At the r2SCAN+rVV10 level, 6H-B phase of NiBa$_3$Sb$_2$O$_9$ shows a cohesive energy of 5.19 eV per atom.

At the r2SCAN meta-GGA level, KCu3S2 (C2/m) shows a cohesive energy of 3.64 eV per atom.

At the RPA level, CrCl$_2$ (Pnnm, #58) (using the r2SCAN+U-optimized structure) shows a cohesive energy of 3.31 eV per atom. In the lab, it shows a cohesive energy of 3.58 eV per atom (heats of formation).

At the diffusion Monte Carlo level, SrB$_4$O$_7$ (Pmn2$_1$, #31) (based on the r2SCAN crystal structure) shows a cohesive energy of 6.67 eV per atom.